Ca3ScNSb2 (Immm); HSE06; volume 24.3 Å3/atom
Ho5In3 (I4/mcm); r2SCAN; reflectivity (450 nm) 43 %; reflectivity (550 nm) 51 %; reflectivity (633 nm) 49 %; reflectivity (650 nm) 50 %
Sc3ZrNi2 (Pmc21); r2SCAN; absorption cross section per unit volume of a small sphere in water from 400 to 700 nm 14 μm²/μm³; absorption cross section per unit volume of a small sphere in water from 700 to 1350 nm 5.9 μm²/μm³
MgZr3 (Fmmm); PBEsol; average DOS within approximately ±0.4 eV of the Fermi level 0.962 states/eV per atom